Computed values

| Formula | Symmetry | System | Method | Minimum direct G0W0 band gap (HSE06 starting point) [eV] | Smallest vertical gap relative to the band gap E_g, both from HSE06-based G₀W₀ [eV] |
|---|---|---|---|---|---|
| aluminium triazide (Al(N3)3) | R-3 | - | G₀W₀@HSE06 | 7.84 | 0.47 |
| YSb3S6 | P21/m | - | G₀W₀@HSE06 | 1.97 | 0.00 |
| LuBiTe3 | R3m | start: HSE06 | G₀W₀@HSE06 | 1.33 | 0.06 |